Simulation summary

Crystal & Method & Remark & Computed band gap (tail states included) [eV] \\
\hline
a-Si$_{0.56}$Y$_{0.44}$O$_{1.14}$N$_{0.42}$ & HSE06 & a learned potential made the glass & 4.504 \\
a-SrO-SiO$_2$-Ta$_2$O$_5$ (molar ratio 53.2:40.4:6.4) & HSE06 & a learned potential made the glass & 5.340 \\